Y₂Ru₃Sn₅ intermetallic (Ibam, no. 72) was studied in r2SCAN, where its CIELAB lightness equals 74, its CIELAB red-green coordinate a* equals 1, its CIE 1976 b* coordinate equals 0.00 and its chroma (C*ab) equals 1. Within HSE06, Cu2CdGeS2Te2 (Fmm2) is found to have a calculated band-gap energy of 0.86 eV.